Calculated properties

At the PET-OMat-S (machine-learned potential) level, monoclinic Ti2ZrHfSi4 (space group Pm) shows a cell volume of 129.7 Å³ and a number of formula units Z of 1. According to HSE06+D3, tetragonal ZrOTe (space group P4/nmm) has a unit cell volume (Z = 2) of 110.6 Å³ and a volume per atom of 18.44 Å³. According to rev-vdW-DF2, monoclinic Sn3Nb2Se10 (space group C2/m) has a unit cell volume of 762.8 Å³ and a number of formula units Z of 2. According to r²SCANh, Ga24Ge5SiO48 (space group P2/m) has a cell volume V (Z = 1) of 833.0 Å³. At the PET-MAD-S 1.6 (machine-learned potential) level, orthorhombic HfZr3O8 (space group Pmm2) shows a unit cell volume of 135.0 Å³, a number of formula units Z of 1 and a volume per atom of 11.25 Å³. According to DFT (r2SCAN), hexagonal OsTiP (space group P-62m) has a unit-cell volume of 124.5 Å³, a number of formula units Z of 3 and a volume per atom of 13.83 Å³. At the DFT (PBEsol) level, orthorhombic Sn2Ca12SiGeO4 (space group Pmm2) shows a conventional cell volume of 423.0 Å³, a number of formula units Z of 1 and a volume per atom of 21.15 Å³. At the DFT (PBEsol) level, orthorhombic FeW4MoTa6 (space group Imm2) shows a volume of the conventional unit cell of 385.8 Å³ and a number of atoms in the cell of 24. According to DFT (r2SCAN), monoclinic Be3Li10O8 (space group P2/c) has a conventional cell volume of 352.4 Å³ and a number of formula units Z of 2. According to hybrid DFT (HSE06), orthorhombic NiNa2F4 (space group Pbam) has a volume of the unit cell (14 atoms) of 168.7 Å³. At the DFT (PBEsol) level, orthorhombic W3Ta2Ge (space group Cmmm) shows a volume of the unit cell (12 atoms) of 192.5 Å³ and a volume per atom of 16.04 Å³. At the MACE-MPA-0 (machine-learned potential) level, NbCu2Al6 (space group Fmmm) shows a volume of the conventional unit cell of 539.3 Å³ and a number of formula units Z of 4. According to MACE-MPA-0 (machine-learned potential), tetragonal In2Sc6CN (space group P4/mmm) has a volume of the unit cell of 183.5 Å³ and a number of formula units Z of 1. According to r²SCAN+D3(BJ), monoclinic GaS (space group Cm) has a unit cell volume (Z = 4) of 172.1 Å³. According to DFT (r2SCAN), siderite (FeCO3) (space group R-3c) has a volume of the conventional unit cell (hexagonal axes) of 289.6 Å³ and a number of atoms in the cell of 30. According to DFT-LDA, Nb2S5 (space group Pmmn) has a volume of the unit cell (Z = 2) of 341.5 Å³ and a volume per atom of 24.39 Å³. According to DFT (r2SCAN), orthorhombic SnPtS (space group Pca2_1) has a unit cell volume of 233.9 Å³ and a number of formula units Z of 4. At the r²SCAN+U level, monoclinic FeBeF5 (space group C2/c) shows a unit cell volume (28 atoms) of 335.2 Å³. According to DFT (r2SCAN), cubic SnTiSr2O6 (space group Fm-3m) has a unit cell volume of 508.5 Å³ and a number of formula units Z of 4. At the HSE03 level, monoclinic Nb2TiSiGe5 (space group C2) shows a unit-cell volume (Z = 2) of 281.1 Å³. At the MACE-MPA-0 (machine-learned potential) level, hexagonal ordered Ge1.5Si1.5N4 (space group P-6) shows a conventional cell volume of 162.0 Å³ and a number of atoms in the cell of 14. At the DFT (PBE) level, cubic EuCsF3 (space group Pm-3m) shows a volume of the conventional unit cell (Z = 1) of 113.4 Å³. According to r²SCAN+rVV10, Cs2NaTeBr6 (space group I4/mmm) has a unit cell volume (Z = 2) of 731.6 Å³. At the SevenNet-l3i5 (machine-learned potential) level, tetragonal AlNiCoNb (space group P4/nmm) shows a volume of the unit cell (Z = 2) of 106.4 Å³. According to vdW-DF-C09, Cu2CdGeSe2S2 (space group P1) has a cell volume of 170.9 Å³ and a number of formula units Z of 1. At the PBE+D3(BJ) level, tetragonal V2CO2 (space group I-4m2) shows a unit cell volume (10 atoms) of 119.3 Å³ and a volume per atom of 11.93 Å³. At the r²SCAN+D3(BJ) level, C12H9NOS2 (space group P21/c) shows a conventional cell volume of 1072 Å³ and a number of formula units Z of 4. According to DFT (PBE), InGaSe3 (space group R32) has a unit cell volume (hexagonal axes, Z = 6) of 732.8 Å³. At the DFT (r2SCAN) level, Ta9S5 (space group Aem2) shows a volume of the unit cell of 1998 Å³ and a number of formula units Z of 8. At the PET-OMat-S (machine-learned potential) level, orthorhombic MnIr5Nb2 (space group Amm2) shows a cell volume of 239.5 Å³, a number of atoms in the cell of 16 and a volume per atom of 14.97 Å³. At the DFT (r2SCAN) level, orthorhombic Pt2Nb (space group Immm) shows a conventional cell volume (6 atoms) of 94.95 Å³. At the SevenNet-0 (machine-learned potential) level, cubic Sc6Y2C (space group Fm-3m) shows a unit-cell volume of 885.2 Å³, a number of formula units Z of 4 and a volume per atom of 24.59 Å³.